Task: estimate the r²SCAN+U result for Fe2BP3O12 [P6_3/m].
Answer: phonon free energy Fph(50 K) 100 meV/atom, phonon free energy Fph(100 K) 99 meV/atom, phonon free energy Fph(200 K) 93 meV/atom, phonon free energy Fph(298 K) 81 meV/atom, phonon free energy Fph(600 K) 13 meV/atom and phonon free energy Fph(1000 K) -126 meV/atom

Q: What does r²SCAN+rVV10 give for CsBrF [I4/mmm]?
A: The phonon free energy Fph(50 K) is 20 meV/atom, the phonon free energy Fph(100 K) is 12 meV/atom, the phonon free energy Fph(200 K) is -18 meV/atom, the phonon free energy Fph(298 K) is -59 meV/atom, the phonon free energy Fph(600 K) is -230 meV/atom and the phonon free energy Fph(1000 K) is -515 meV/atom.

Task: estimate the r²SCAN+U result for langasite-type Ba3Co3(TeO6)(PO4)2.
Answer: phonon free energy Fph(50 K) 72 meV/atom, phonon free energy Fph(100 K) 69 meV/atom, phonon free energy Fph(200 K) 58 meV/atom, phonon free energy Fph(298 K) 39 meV/atom, phonon free energy Fph(600 K) -54 meV/atom and phonon free energy Fph(1000 K) -232 meV/atom

Q: What does r2SCAN give for Fe2Al9 [P2_1/c]?
A: The phonon free energy Fph(50 K) is 46 meV/atom, the phonon free energy Fph(100 K) is 44 meV/atom, the phonon free energy Fph(200 K) is 33 meV/atom, the phonon free energy Fph(298 K) is 12 meV/atom, the phonon free energy Fph(600 K) is -92 meV/atom and the phonon free energy Fph(1000 K) is -288 meV/atom.

Q: What does r2SCAN give for CuTi2O5 [C2/c]?
A: The phonon free energy Fph(50 K) is 69 meV/atom, the phonon free energy Fph(100 K) is 68 meV/atom, the phonon free energy Fph(200 K) is 60 meV/atom, the phonon free energy Fph(298 K) is 46 meV/atom, the phonon free energy Fph(600 K) is -35 meV/atom and the phonon free energy Fph(1000 K) is -197 meV/atom.

Task: estimate the r2SCAN result for La2SeSF2 [P4mm].
Answer: phonon free energy Fph(50 K) 33 meV/atom, phonon free energy Fph(100 K) 30 meV/atom, phonon free energy Fph(200 K) 12 meV/atom, phonon free energy Fph(298 K) -16 meV/atom, phonon free energy Fph(600 K) -145 meV/atom and phonon free energy Fph(1000 K) -374 meV/atom

Q: What does r²SCAN+rVV10 give for Ba3ThSe7 [Imm2]?
A: The phonon free energy Fph(50 K) is 20 meV/atom, the phonon free energy Fph(100 K) is 13 meV/atom, the phonon free energy Fph(200 K) is -15 meV/atom, the phonon free energy Fph(298 K) is -54 meV/atom, the phonon free energy Fph(600 K) is -220 meV/atom and the phonon free energy Fph(1000 K) is -499 meV/atom.

Q: What does r2SCAN give for CaBi2O4 [C2/m]?
A: The phonon free energy Fph(50 K) is 49 meV/atom, the phonon free energy Fph(100 K) is 46 meV/atom, the phonon free energy Fph(200 K) is 31 meV/atom, the phonon free energy Fph(298 K) is 8 meV/atom, the phonon free energy Fph(600 K) is -103 meV/atom and the phonon free energy Fph(1000 K) is -307 meV/atom.